Calculated properties

| formula | symmetry | theory | volume of the unit cell (6 atoms) [Å³] |
|---|---|---|---|
| PdRhTi4 | No. 123 | OFR2 | 92.06 |